Calculations on SnCrAgSe2S2 (space group Imm2, #44) with DFT-r2SCAN yield a CV at 50 K of 49.7 J/(mol K), a CV at 100 K of 105.0 J/(mol K), a CV at 200 K of 149.8 J/(mol K), a CV at 298 K of 162.4 J/(mol K), a CV at 600 K of 171.5 J/(mol K) and a CV at 1000 K of 173.6 J/(mol K).